DFT results

| formula | symmetry | system | theory | average volume per atom [Å³/atom] |
|---|---|---|---|---|
| Zr$_2$B | R3m | - | r²SCAN+SOC | 17 |
| LaBiAl$_2$O$_6$ | Imm2 | +3% uniaxial strain along [100] | r2SCAN | 11 |
| Na$_3$MnRh$_3$S$_8$ | R$\bar{3}$m | - | r2SCAN | 19 |
| LaAlCN$_2$O$_2$ | P3m1 | - | PBEsol | 13 |